DFT results

* Ag9 Cu1 in Pmmm, No. 47: DFT (r2SCAN) convex hull distance ΔE_hull 40 meV per atom, E_coh per atom 2.93 eV atom⁻¹, Fermi-level density of states 0.27 per eV per atom, band-structure Sommerfeld coefficient γ_band 6.2 mJ/(mol K²), density 10.26 g/cm3
* Ca1 Mg5 Sr4 in P4/mmm, No. 123: DFT (r2SCAN) convex hull distance ΔE_hull 38 meV per atom, E_coh per atom 1.83 eV atom⁻¹, Fermi-level density of states 0.85 per eV per atom, band-structure Sommerfeld coefficient γ_band 20.1 mJ/(mol K²), density 2.37 g/cm3
* Zr2Cu2Si3 in Cmcm: DFT (r2SCAN) convex hull distance ΔE_hull 46 meV per atom, E_coh per atom 5.33 eV atom⁻¹, Fermi-level density of states 0.30 per eV per atom, band-structure Sommerfeld coefficient γ_band 4.97 mJ/(mol K²), density 6.14 g/cm3
* Cr1 Rh1 V3 in C2/m, No. 12: DFT (r2SCAN) convex hull distance ΔE_hull 133 meV per atom, E_coh per atom 4.75 eV atom⁻¹, Fermi-level density of states 0.84 per eV per atom, band-structure Sommerfeld coefficient γ_band 9.90 mJ/(mol K²), density 7.79 g/cm3